Simulation summary

| compound | symmetry | method | result |
|---|---|---|---|
| delta′-NbN | P6$_3$/mmc, no. 194 | GGA-PBE | unit-cell volume (4 atoms) 42.87 Å³; volume per atom 10.72 Å³ |
| IrRuCuAl | F$\bar{4}$3m, no. 216 | MACE-MPA-0 (machine-learned potential) | unit-cell volume 214.4 Å³; number of atoms in the cell 16 |
| CrHfCN | P4/mmm | MACE-MPA-0 (machine-learned potential) | unit-cell volume 41.40 Å³; number of atoms in the cell 4; volume per atom 10.35 Å³ |
| alpha-MoB2 | P6/mmm | PET-MAD-S 1.6 (machine-learned potential) | unit-cell volume (Z = 1) 26.27 Å³; volume per atom 8.757 Å³ |